Simulation summary

Sc2PtAgAl4 (Amm2) / DFT (r2SCAN) / N(E) within ~0.2 eV of EF: 0.277 states/eV per atom
AgCuZnGeTe4 (I-4), (001) in-plane biaxial strain of -0.75% / DFT (PBEsol) / N(E) within ~0.2 eV of EF: 0.120 states/eV per atom / strain energy: 0.520 meV atom⁻¹ / half-trace of the in-plane stress tensor (compression negative): -0.412 GPa
PdTaF6 (Fm-3m), P = 6 GPa / SCAN (remark: doubtful: the average over energy may be far from the value at the Fermi level itself, and can even change the other way) / N(E) within ~0.2 eV of EF: 0.909 states/eV per atom
Co2NiIn2 (R3m), in the Co2NiAl2 lattice / DFT (PBEsol) / N(E) within ~0.2 eV of EF: 1.135 states/eV per atom / spin polarization ratio near the Fermi energy: -58.39 % / largest atomic spin magnetic moment: 0.852 μB
Ti2CGe MAX phase (P63/mmc), +1.5% biaxial strain in the (10-10) plane / MS-PBEl / N(E) within ~0.2 eV of EF: 0.403 states/eV per atom / strain energy: 6.738 meV atom⁻¹ / half-trace of the in-plane stress tensor (compression negative): 5.142 GPa
ZrTa3Al2 (Fmm2), in the ZrTa3Ga2 lattice / DFT (PBEsol) / N(E) within ~0.2 eV of EF: 0.466 states/eV per atom / Drude plasma energy ħω_p averaged over directions: 2.895 eV / direction-averaged ρλ: 21.71 10⁻¹⁶ Ω m²
ScNiCoIn (F-43m), on the lattice of ScIrCoIn / DFT (LDA) / N(E) within ~0.2 eV of EF: 0.867 states/eV per atom / mean magnitude of the group velocity on the Fermi surface: 3.231 10⁵ m/s / spin polarization ratio near the Fermi energy: -3.46 % / largest atomic spin magnetic moment: 0.257 μB
Ir4CuPd3 (Fmm2) / DFT (PBEsol) / N(E) within ~0.2 eV of EF: 1.193 states/eV per atom
PdCu2Te6 (P-31m) / DFT (PBEsol) / N(E) within ~0.2 eV of EF: 0.520 states/eV per atom
AgAuO2 (Pmmm) / DFT (LDA) / N(E) within ~0.2 eV of EF: 0.357 states/eV per atom / mean magnitude of the group velocity on the Fermi surface: 3.135 10⁵ m/s
CaHf2Pt3 (P4/mmm) / DFT (LDA) / N(E) within ~0.2 eV of EF: 0.604 states/eV per atom
TaPtS2Se2 (Pm) / r²SCAN+D3(BJ) / N(E) within ~0.2 eV of EF: 0.512 states/eV per atom
WV3C4 (P-6m2), in the WMo3C4 lattice / BEEF-vdW / N(E) within ~0.2 eV of EF: 1.056 states/eV per atom
IrCo3 (Pm-3m) / r²SCAN+SOC (remark: doubtful) / N(E) within ~0.2 eV of EF: 0.842 states/eV per atom
RuCu8 (I4/mmm), P = 6 GPa / DFT (PBEsol) / N(E) within ~0.2 eV of EF: 0.665 states/eV per atom
InGaAl2Sb4 (P222), sheared by +2.25% between the [010] and [100] axes / WC / N(E) within ~0.2 eV of EF: 0.373 states/eV per atom